According to r²SCAN, Cs2Sr2(CO3)3 (I213) has a Vzz at the Cs nucleus of -5.99 ×10²¹ V/m², a ηQ(Cs) of 0.00, a size of the Cs NMR quadrupolar coupling CQ of 0.497 MHz, a position of the highest-frequency peak in the cesium NQR spectrum of 0.107 MHz, a Vzz at the Sr nucleus of 5.54 ×10²¹ V/m² and a ηQ(Sr) of 0.00.

At the r²SCAN level, CaY3Pd4 (P4/mmm) shows a g(EF) of 0.53 per eV per atom.

At the r²SCAN level, Ni15 Sb1 Ti4 (P4/mmm, no. 123) shows a width of the hyperbolic frequency range of 0.00 eV and a mean interband ε″ (800–2500 nm) of 43.

At the HSE06 + spin-orbit coupling level, free holes in O6 Rh2 U1 (P4_2/mnm, no. 136) shows a thermopower S with 1e+18 carriers/cm³ at 600 K of 776 μV/K, a thermopower S with 1e+19 carriers/cm³ at 600 K of 577 μV/K, a thermopower S with 1e+20 carriers/cm³ at 600 K of 380 μV/K and a thermopower S with 1e+21 carriers/cm³ at 600 K of 187 μV/K.